DFT results

r2SCAN with HSE06 band edges run on monoclinic zirconium dioxide [P21/c, monoclinic], Pt dopant on a Zr site, growth conditions giving the lowest defect formation energy finished: formation energy with Fermi level in mid gap = 1.59 eV
r2SCAN with HSE06 band edges run on CdZnS2 [Pmc21], S on Cd's site, in the growth that favours it most (remark: further charges may be stable) finished: formation energy with Fermi level in mid gap = 1.91 eV